Simulation summary

| formula | symmetry | theory | wavelength (dip in reflectance) [nm] | reflectance (dip in reflectance) [%] |
|---|---|---|---|---|
| hexagonal Cu10Si3 | P6_3/m | r²SCAN | 420 | 50 |